1. Cs2EuBr4 in I4/mmm: r2SCAN+rVV10 electron density of states mass 0.91 m_e, effective density of conduction states at 300 K 2.2e+19 per cm³, distance to the next conduction band of its spin 0.00 eV, distance to the conduction bottom of the other spin 0.06 eV, hole mass 24 m_e, hole density of states mass 18 m_e
2. CZSiS (Cu2ZnSiS4) in Pmn21, No. 31, Vac_{Si}: hybrid DFT (HSE06) (remark: further charges may be stable) transition level above valence band (+2/0) 0.58 eV, transition level below conduction band (+2/0) 2.09 eV, transition level above valence band (0/-1) 0.66 eV, transition level below conduction band (0/-1) 2.01 eV, transition level above valence band (-1/-2) 1.08 eV, transition level below conduction band (-1/-2) 1.59 eV
3. BaCrLaO6Ti in Pmma, No. 51: DFT (r2SCAN) Neel temperature 221 K, mean field temperature 430 K, Curie Weiss temperature -469 K, magnon bandwidth 86 meV, fastest magnon speed 27 km/s
4. Bi2GeS5 in P21/c: r2SCAN+rVV10 volume 24.7 Å³ per atom
5. AuPd4 in Immm, No. 71: DFT (r2SCAN) absorption of a small sphere in water (400 to 700 nm) 18 μm²/μm³, absorption of a small sphere in water (700 to 1350 nm) 3.3 μm²/μm³
6. AsAuSn in C2, No. 5: r2SCAN + spin-orbit coupling (remark: The undoped crystal's own electrons and holes change the coefficient by 10 μV/K or more up to 10¹⁹ per cm³ at 300 K, up to 10²⁰ at 600 K and up to 10²⁰ at 900 K, and the second set's often at heavier doping and lower temperature too. Those values, of which some even have their sign reversed, hang on the gap, and on giving electrons and holes the same relaxation time. r2SCAN usually makes a gap too narrow. HSE06 gives these bands a gap of 0.14 eV) undoped Seebeck coefficient (300 K) -62 μV/K, undoped Seebeck coefficient (600 K) -46 μV/K, undoped Seebeck coefficient (900 K) -32 μV/K
7. neodymium orthoniobate (NdNbO4) in C2/c, No. 15: hybrid DFT (HSE06) (remark: 4f levels left out) calculated least direct gap 5.35 eV
8. chalcopyrite copper aluminium disulphide, Pt_{Al}, 1 out of 8: DFT (LDA) (remark: doubtful: it includes the strain energy of another functional's geometry) substitution energy 3.59 eV
9. Zr2FePdSb2 in I-42d, electrons: r2SCAN + spin-orbit coupling (remark: The undoped crystal's own electrons and holes change the coefficient by 10 μV/K or more up to 10¹⁸ per cm³ at 600 K and up to 10¹⁹ at 900 K, and the second set's often at heavier doping and lower temperature too. Those values hang on the gap, and on giving electrons and holes the same relaxation time. HSE06 gives these bands a gap of 1.12 eV) Seebeck coefficient at 600 K (doping 1e+18 per cm³) -644 μV/K, Seebeck coefficient at 600 K (doping 1e+19 per cm³) -457 μV/K, Seebeck coefficient at 600 K (doping 1e+20 per cm³) -265 μV/K, Seebeck coefficient at 600 K (doping 1e+21 per cm³) -113 μV/K
10. F24K4RuSb3 in Pmmm, No. 47: PBE0 calculated band gap 4.75 eV
11. AgCsPo in P4/nmm, No. 129: PET-MAD-S 1.6 (machine-learned potential) lowest optical phonon at the zone centre (negative if imaginary) 19.41 cm⁻¹
12. AsBi2Sc2Sr2 in I4/mmm, No. 139: r2SCAN+rVV10 shear modulus 27.6 GPa, Young's modulus 69.3 GPa, Poisson ratio 0.25, density 5.79 g/cm³, hydrostatic bulk modulus 46.8 GPa, universal anisotropy index 1.4
13. CoNb in Cmcm, No. 63: DFT (r2SCAN) bulk modulus 191 GPa
14. Li4SrBr6 in Cmcm: DFT (r2SCAN) mean Bader charge (Li) 0.91 e, mean Bader charge (Sr) 1.59 e, mean Bader charge (Br) -0.88 e
15. GdLiMg2Mo6O16 in P3m1, No. 156: r2SCAN+U volume 11.6 Å³ per atom
16. As5Ba8F in I-4, No. 82: r2SCAN+rVV10 electrons per atom (filled shells, Ba 5p) 6.0, band centre from the valence band top (filled shells, Ba 5p) -13.24 eV, electrons per atom (filled shells, As 4s) 1.8, band centre from the valence band top (filled shells, As 4s) -8.80 eV, electrons per atom (filled shells, As 4p) 4.9, band centre from the valence band top (filled shells, As 4p) -0.86 eV
17. La8N3O5 in R-3m, No. 166: DFT (r2SCAN) interband ε2 (0.5 eV) 9.6, interband ε2 (0.75 eV) 2.7, interband ε2 (1 eV) 1.0, interband ε2 (1.25 eV) 0.43, interband ε2 (1.5 eV) 0.22, interband ε2 (2 eV) 0.27
18. Na2LiAlH6 in R-3: DFT (r2SCAN) hole mass (in the ab plane) 0.95 m_e, hole mass (along c) 0.91 m_e
19. botallackite (dicopper chloride trihydroxide), (001)-oriented surface, Cl termination above H, from the bulk band edges: r2SCAN+rVV10 surface electron affinity 4.62 eV
20. Cs3SbS4·H2O in P21/c, No. 14: hybrid DFT (HSE06) calculated band gap 3.45 eV
21. HfPt3Se5Te3 in P3m1, No. 156: rev-vdW-DF2 formation energy -0.47 eV per atom
22. Nb4O15Tc2 in C2/c, No. 15, double counting: following, bands: r2scan, kelvin: 600: r2SCAN+DMFT at 600 K magnetic ions' share of the states at the poorer edge of the gap by DMFT, taken as 0 if there is no gap or a wide band sets it 0.00 %
23. GaO5SrTa in C2/c, No. 15: vdW-DF-cx mean electron effective mass 0.61 electron masses
24. Mg2RuSc3 in P4/mmm, No. 123: DFT (r2SCAN) formation energy -0.30 eV per atom